DFT results

Within DFT (LDA), Ti4TaGe5 (P4/mmm) is found to have a volume of the conventional unit cell (10 atoms) of 152.5 Å³ and a volume per atom of 15.25 Å³.
HfSHCl (R3m) was studied in rVV10, where its conventional cell volume (hexagonal axes, Z = 3) equals 204.4 Å³.
Within DFT-r2SCAN, CsSrI3 (Cmcm) is found to have a unit cell volume of 970.8 Å³, a number of formula units Z of 4 and a volume per atom of 48.54 Å³.
Within SevenNet-0 (machine-learned potential), Si6CSn2Ge3 (Cm) is found to have a unit-cell volume (Z = 2) of 502.3 Å³.
CdHg3ZnS5 (R3m) was studied in r2SCAN+rVV10, where its conventional cell volume (hexagonal axes, 30 atoms) equals 725.0 Å³ and its volume per atom equals 24.17 Å³.
Within PET-OMAD-S (machine-learned potential), chalcopyrite AgGaTe2 is found to have a cell volume (Z = 4) of 480.1 Å³ and a volume per atom of 30.01 Å³.
SrCrO4 (I41/amd) was studied in DFT-PBEsol, where its cell volume V equals 367.0 Å³, its number of atoms in the cell equals 24 and its volume per atom equals 15.29 Å³.
MgHg2ZnSe4 (R3m) was studied in r2SCAN+D3(BJ)-ATM, where its unit-cell volume (hexagonal axes) equals 637.9 Å³ and its number of formula units Z equals 3.
huntite-type YAl3(BO3)4 was studied in DFT-HSE06, where its volume of the unit cell (hexagonal axes) equals 538.2 Å³, its number of formula units Z equals 3 and its volume per atom equals 8.970 Å³.
Within PET-OMat-S (machine-learned potential), Hf2Ti3N5 (I4/mmm) is found to have a unit cell volume of 211.3 Å³ and a number of formula units Z of 2.
AuInCrTe3 (Cmcm) was studied in r2SCAN+rVV10, where its volume of the unit cell equals 626.2 Å³ and its number of formula units Z equals 4.
Within DFT-r2SCAN, Fe5(PO4)4 (P-1) is found to have a unit cell volume of 302.2 Å³ and a number of atoms in the cell of 25.
BaGe3 (Pm-3m) was studied in DFT-PBEsol, where its volume of the conventional unit cell (4 atoms) equals 93.76 Å³.
Within PET-OMat-S (machine-learned potential), NiPd (R-3m) is found to have a cell volume V (hexagonal axes, Z = 3) of 79.52 Å³.
Within DFT-r2SCAN, KFe2AsSe (Amm2) is found to have a unit cell volume of 433.0 Å³ and a number of atoms in the cell of 20.
Within EAM (force field), Cu (Fm-3m) is found to have a unit cell volume of 47.19 Å³ and a number of atoms in the cell of 4.
PbYBi3Si3O13 (P63) was studied in DFT-r2SCAN, where its cell volume equals 578.3 Å³ and its number of atoms in the cell equals 42.
MgZnSn2Se3Te (Cm) was studied in vdW-DF2, where its volume of the unit cell equals 513.8 Å³ and its number of formula units Z equals 2.
Within DFT-r2SCAN, Ta2W3 (R-3m) is found to have a volume of the conventional unit cell (hexagonal axes, Z = 3) of 249.4 Å³.
Within DFT-HSE06, ZrTi5Ga2O2 (Amm2) is found to have a unit cell volume (20 atoms) of 277.4 Å³.
ZrTiSi2 (Cmmm) was studied in DFT-PBE, where its conventional cell volume (8 atoms) equals 131.1 Å³.
InN (P42/mnm) was studied in DFT-PBEsol, where its volume of the conventional unit cell equals 129.8 Å³ and its number of atoms in the cell equals 8.
Ta7CrAu4 (I4mm) was studied in PET-OMat-S (machine-learned potential), where its unit cell volume (Z = 2) equals 418.8 Å³.
Ti2Ga3 (P4/m) was studied in DFT-r2SCAN, where its conventional cell volume (Z = 2) equals 154.8 Å³.